Simulation summary

According to r2SCAN, Zr4BN2(201) surface (space group Cmmm, no. 65) (remark: on (201), next to B and Zr) has a r2SCAN H2* dissociation barrier of 0.24 eV, a H2 dissociation TS energy (r2SCAN) of -0.06 eV and a r2SCAN dissociative adsorption energy of H2 (adjacent fragments) of -1.26 eV. According to r2SCAN, InMo3Se3 (space group P63/m) has an rms vibrational amplitude of indium along a single axis at T = 0 K of 0.067 Å, an rms vibrational amplitude of molybdenum along a single axis at T = 0 K of 0.033 Å and an rms vibrational amplitude of selenium along a single axis at T = 0 K of 0.043 Å. According to r2SCAN, AlTm2Si2 (space group Immm, no. 71) has a phonon energy at which the cumulative resistivity at 77 K reaches 50% of its total of 14 meV. According to r2SCAN, LiRbB2Cl8 (space group R-3, no. 148) has an electron eff. mass (ab plane) of 1.3 m_0 and an electron effective mass along c of 9.1 m_0. According to r2SCAN+rVV10, URb2Cs3S6 (space group C2/m, no. 12) has a Rb-site Vzz of 5.43 ×10²¹ V/m², an EFG asymmetry (Rb) of 0.32, a magnitude of the Rb quadrupole coupling constant of 17.5 MHz and a Rb NQR frequency ν_NQR (highest line) of 8.91 MHz. According to r2SCAN, CuRhY2 (space group Fm-3m, no. 225) has a calculated bandgap energy of 0.00 eV. At the HSE06 + spin-orbit coupling level, the interface of ZnSe with Zn0.6875Cd0.3125S0.375Se0.625 on a (001) ZnSe substrate shows a conduction band offset ΔEc (positive if lower in ZnSe) of -0.314 eV, a valence band offset ΔEv (positive if lower in Zn0.6875Cd0.3125S0.375Se0.625) of 0.145 eV, a calculated bandgap of ZnSe of 2.323 eV and a calculated bandgap of Zn0.6875Cd0.3125S0.375Se0.625 of 2.154 eV. According to r2SCAN+rVV10, IrCdBr6 (space group C2/m, no. 12) has an effective hole mass along a direction tilted 17° from the c axis of 4.8 m_0, a hole effective mass along b of 8.0 m_0 and a m* of holes at 17° from the normal to (100) of 9.0 m_0.